Crystal	Symmetry	Case	Functional	Remark	Result
C₂H₄S₂	Pna2₁	strained +2.25% in shear between [010] and [100]	DFT (LDA)	doubtful: the cell may not be fully relaxed	calculated band gap 1.9 eV
Rb2K2O(NO2)2	Immm	-	DFT (r2SCAN)	-	hole mass (along a) 0.71 m_e; hole mass (along b) 16 m_e
C13H11N3O2Os	P-1	-	r2SCAN+rVV10	-	electron density of states mass 6.8 m_e; effective density of conduction states at 300 K 4.5e+20 per cm³; distance to the next conduction band 0.08 eV; hole mass 13 m_e; hole density of states mass 9.2 m_e; effective density of valence states at 300 K 7e+20 per cm³
Ni1 P1 Sc1	Pnma	-	DFT (r2SCAN)	-	electrons per atom (filled shells, Sc 3d) 2.0; band centre from the Fermi level (filled shells, Sc 3d) -3.00 eV; electrons per atom (filled shells, Ni 3d) 8.9; band centre from the Fermi level (filled shells, Ni 3d) -2.47 eV; electrons per atom (filled shells, P 3p) 4.0; band centre from the Fermi level (filled shells, P 3p) -4.72 eV
Co1 Ir1 Rh1 Ti1	Pmmm	-	r2SCAN + SOC	-	orbital moments (spins along a, Co) 0.061 μB; orbital moments (spins along b, Co) 0.056 μB
Na4Sn4(C2O4)3F6	P-1	-	DFT (r2SCAN)	-	elastic constant (C45) 0.0 GPa; elastic constant (C46) 2.0 GPa; elastic constant (C56) 7.9 GPa
Ag2TcF6	P42/mnm	-	DFT (r2SCAN)	-	Curie temperature 2.2 K; mean field temperature 3.5 K; Curie Weiss temperature 3.5 K; magnon bandwidth 1.3 meV; spin wave stiffness 2.3 meV Å²; exchange stiffness 0.02 pJ/m
Br8 H2 Pu1 Rb1	P-1	-	r2SCAN+rVV10	-	largest spin moment within a sphere 3.48 μB
amorphous As–Sb–Se (15 at.% As, 38 at.% Sb and 47 at.% Se)	-	-	r2SCAN+rVV10	a learned potential made the glass	density 5.251 g/cm³; Young's modulus 20.751 GPa; mean coordination 2.630; mean bond length 2.640 Å; formation energy -0.105 eV/atom
Al4 Co1 Cu4 Ir1 Pt2 Zr4	I-42m	-	SevenNet-0 (machine-learned potential)	-	volume 16 Å³ per atom
HfVSi	Pnma	-	DFT (r2SCAN)	-	electrons per atom (filled shells, Hf 5d) 3.2; band centre from the Fermi level (filled shells, Hf 5d) -2.07 eV; electrons per atom (filled shells, V 3d) 4.0; band centre from the Fermi level (filled shells, V 3d) -1.29 eV; electrons per atom (filled shells, Si 3p) 3.1; band centre from the Fermi level (filled shells, Si 3p) -3.03 eV
NiCu	P4/nmm	-	DFT (r2SCAN)	-	magnetisation 0.33 T; spin polarisation at Fermi level -54 %
Zr2Nb4Fe7	R-3m	-	DFT (r2SCAN)	-	shear modulus 83 GPa; Young's modulus 211 GPa
Ga1 La1 Pd1	P-62m	-	DFT (r2SCAN)	-	absorption of a small sphere in water (400 to 700 nm) 19 μm²/μm³; absorption of a small sphere in water (700 to 1350 nm) 5.6 μm²/μm³
Ge1 La1 Pd1	P-6m2	-	DFT (r2SCAN)	-	permittivity at 633 nm (ε1) -0.94; permittivity at 633 nm (ε2) 11
amorphous ZrAlNbYOx (Zr:Al:Nb:Y = 36:26:23:15)	-	-	r2SCAN+rVV10	a learned potential made the glass	density 4.85 g/cm³